First-principles data

When tetragonal Nb5TaHf2 [I4/mmm] is calculated with r²SCAN, the nearest neighbours (Nb–Nb) is 2.83 Å, the nearest neighbours (Ta–Nb) is 2.83 Å and the nearest neighbours (Hf–Nb) is 2.99 Å.

When rhombohedral Ca6EuO17P4 [R-3m] is calculated with r²SCAN, the nearest neighbours (P–O) is 1.53 Å, the nearest neighbours (Ca–O) is 2.35 Å and the nearest neighbours (Eu–O) is 2.78 Å.

We ran r²SCAN on monoclinic Pt3Pd2V [P2_1/m] and found that its nearest neighbours (Pd–Pt) is 2.66 Å, its nearest neighbours (V–Pd) is 2.70 Å and its nearest neighbours (V–Pt) is 2.72 Å.

When monoclinic CrCePb2O6 [P2_1/c] is calculated with r2SCAN+U, the nearest neighbours (Cr–O) is 1.89 Å, the nearest neighbours (Ce–O) is 2.23 Å and the nearest neighbours (Pb–O) is 2.43 Å.